Simulation summary

crystal; space group; system; functional; remark; result; lab value
Sr8Ni7H24; P-3m1; -; DFT-r2SCAN; -; ΔHf -0.5 eV atom⁻¹; -
La3Ni2Zn7; R-3m; -; DFT-r2SCAN; -; "absorption cross section per unit volume of a small sphere in water from 400 to 700 nm 15 μm²/μm³; absorption cross section per unit volume of a small sphere in water from 700 to 1350 nm 4.4 μm²/μm³"; -
EuSO4; Pnma; -; DFT-r2SCAN; -; "energy above the hull (EAH) 0.0 meV atom⁻¹; E_coh 5.10 eV atom⁻¹; D_calc 5.36 g/cm3"; density 5.409 g/cm³ (BaSO4 type, X-ray diffraction)
AuTlSb; Pna2_1; -; DFT-r2SCAN; -; computed energy gap 0.0 eV; -
wurtzite BeTe; -; +1.5% biaxial strain in the (11-20) plane, other dimensions held; DFT-HSE06; -; "computed Eg^dir 3.497 eV; ΔE vs. the undeformed cell 4.596 meV atom⁻¹; average in-plane stress (σxx + σyy)/2 (tensile > 0) 2.200 GPa"; unstrained BeTe (F-43m): smallest direct gap 4.1 eV (298 K)
CaPt5As2; Immm; -; DFT-r2SCAN; -; "plasma frequency ωp 2.66 eV; square root of the mean-square Fermi velocity 2.95 ×10⁵ m/s; product of electrical resistivity ρ and carrier mean free path λ 23.4 ×10⁻¹⁶ Ω m²; ωp,min 2.35 eV; largest principal plasma frequency 3.02 eV; resistivity × MFP along the best axis 19.8 ×10⁻¹⁶ Ω m²"; -
CsScGeBr6; P312; -; DFT-HSE06; -; computed Eg^dir 3.910 eV; -
Zr2MoPd; P4/mmm; -; DFT-r2SCAN; -; "number of electrons in occupied 4d states per Zr atom 2.9; occupied Zr 4d band centre relative to EF -2.02 eV; number of electrons in occupied 4d states per Mo atom 5.5; occupied Mo 4d band centre relative to EF -1.41 eV; number of electrons in occupied 4d states per Pd atom 9.1; occupied Pd 4d band centre relative to EF -3.95 eV"; -
Pd2CuGe; Cmcm; -; DFT-r2SCAN; -; "number of electrons in occupied 4p states per Ge atom 2.8; occupied Ge 4p band centre relative to EF -4.56 eV"; -
OsOF3; P212121; -; DFT-r2SCAN; -; energy separation to the next valence band of the same spin 0.00 eV; -
ZrVZn4; F-43m; -; DFT-r2SCAN; -; "number of electrons in occupied 4d states per Zr atom 3.6; occupied Zr 4d band centre relative to EF -2.23 eV; number of electrons in occupied 3d states per V atom 4.1; occupied V 3d band centre relative to EF -1.55 eV; number of electrons in occupied 3d states per Zn atom 9.9; occupied Zn 3d band centre relative to EF -7.73 eV"; -
CaCu4Ag; F-43m; -; DFT-r2SCAN; -; "imaginary part of the interband dielectric function at 0.5 eV 48; imaginary part of the interband dielectric function at 0.75 eV 48; imaginary part of the interband dielectric function at 1 eV 47; imaginary part of the interband dielectric function at 1.25 eV 28; imaginary part of the interband dielectric function at 1.5 eV 17; imaginary part of the interband dielectric function at 2 eV 12"; -
Pd6S; P2_1/c; -; DFT-r2SCAN; -; net magnetization 0.0 μ_B/atom; -
beta′-TiCu4; -; -; PET-OMAD-S (machine-learned potential); -; lowest optical phonon frequency at Γ (imaginary shown as negative) 156.5 1/cm; -
ε-GaSe; -; H interstitial defect (H_i); r2SCAN+rVV10 with HSE06 band edges; -; "(+/−) thermodynamic transition level above the valence band edge 0.74 eV; (+/−) thermodynamic transition level below the conduction band edge 1.10 eV"; -
non-crystalline N57.14Si42.86; -; La incorporated on the Si site (LaSi); DFT-HSE06; "this method failed its lab check in oxides; a learned potential made the glass; the carrier often lies away from the defect"; standard deviation over sites of the 0/-1 transition level above the valence band edge 0.15 eV; -
Pu2Ti2O5Te2; I4/mmm; -; DFT-HSE06; -; computed energy gap 0.0 eV; -
Ca5Pt2Sb; I4/mcm; -; DFT-r2SCAN; -; average interband ε₂ between 800 and 2500 nm 21; -
In4Ga2Te3Se3; Cm; 2D form, 1 layer; r2SCAN+D3(BJ); -; cleaving energy 0.3 J m⁻²; -
Nb2AlSiAs2; P-4m2; -; DFT-PBEsol; -; cell volume per atom 16 Å³ per atom; -
CsAgAsCl6; C2; +1% uniaxial strain along [001], other dimensions held; DFT-HSE06; doubtful: the average over energy may be far from the value at the Fermi level itself, and can even change the other way; DOS near EF (about ±0.2 eV) 0.486 states/eV per atom; -
Ni3Bi4; C2/m; -; DFT-r2SCAN; -; "plasma frequency ωp 4.95 eV; square root of the mean-square Fermi velocity 5.90 ×10⁵ m/s; product of electrical resistivity ρ and carrier mean free path λ 12.7 ×10⁻¹⁶ Ω m²; ωp,min 3.82 eV; largest principal plasma frequency 5.78 eV; resistivity × MFP along the best axis 10.0 ×10⁻¹⁶ Ω m²"; -
SrRuIrAs2; I-4m2; -; DFT-r2SCAN; -; "shear modulus 36.5 GPa; Young's modulus of elasticity 96.7 GPa; Poisson's ratio ν 0.33; D_calc 8.73 g/cm3; bulk modulus B 86.2 GPa; A^U 3.7"; -
ZrSeS2; P21/m; at 300 K; r2SCAN+rVV10; -; "a-axis lattice thermal conductivity 9.5 W/mK; κph ∥ b 23 W/mK; κL along c 1.7 W/mK"; -
Rb4Sm3BiSe8; R-3m; -; r2SCAN+rVV10; 4f levels left out; "energy above the hull (EAH) 0.0 meV atom⁻¹; D_calc 5.40 g/cm3; formation energy with SOC -1.734 eV atom⁻¹"; -
Ti6InSb; Pm-3; -; DFT-r2SCAN; -; "Ti-site Vzz 1.63 ×10²¹ V/m²; electric field gradient asymmetry η at the titanium nucleus 0.19; absolute value of the nuclear quadrupole coupling constant of titanium 9.75 MHz; highest Ti NQR frequency 2.08 MHz; In-site Vzz 0.00 ×10²¹ V/m²; Sb-site Vzz 0.00 ×10²¹ V/m²"; -
Na2MnCo2; Immm; -; DFT-r2SCAN; -; "D_calc 3.67 g/cm3; energy relative to competing phases 664 meV atom⁻¹; E_coh 2.39 eV atom⁻¹; DOS at EF 0.30 per eV per atom"; -
AgAlSiSe4; I-4; antisite Si on the Al sublattice (SiAl); r2SCAN+rVV10 with HSE06 band edges; further charges may be stable; "ZPL (h⁺ capture at q = -1) 2.03 eV; relaxation energy for hole capture in charge state -1 0.56 eV; average phonon energy ⟨ħω⟩ for hole trapping at a defect of charge -1 24 meV; lower bound to the Huang-Rhys S factor for hole capture at a centre in charge state -1 23.1; classical activation barrier to radiationless hole capture at a centre of charge -1 0.96 eV; photoluminescence peak energy for radiative recombination of a valence-band hole with the defect in charge state -1 1.47 eV"; -
non-crystalline SnO2–GeO2–Ga2O3 (81 mol% SnO2, 16.4 mol% GeO2, 2.6 mol% Ga2O3); -; -; r2SCAN+rVV10; a learned potential made the glass; "electronic dielectric constant 4.14; static dielectric constant ε0 14.3"; -
Cu2MgO4; I4_1/a; Cu 2p core level, reference: copper, in space group 225; DFT-r2SCAN; -; "binding energy with respect to the top of the valence band 933.14 eV; core-level binding energy shift 0.44 eV; initial-state core-level shift 0.69 eV; screening contribution to ΔEB -0.24 eV"; -
non-crystalline SiO2–Al2O3 (68.4 mol% SiO2, 31.6 mol% Al2O3); -; -; DFT-r2SCAN; a learned potential made the glass; static dielectric constant ε0 5.675; -
Sr2Cu15Ga2; R-3m; -; DFT-r2SCAN; -; "imaginary part of the interband dielectric function at 0.5 eV 150; imaginary part of the interband dielectric function at 0.75 eV 74; imaginary part of the interband dielectric function at 1 eV 43; imaginary part of the interband dielectric function at 1.25 eV 29; imaginary part of the interband dielectric function at 1.5 eV 18; imaginary part of the interband dielectric function at 2 eV 12"; -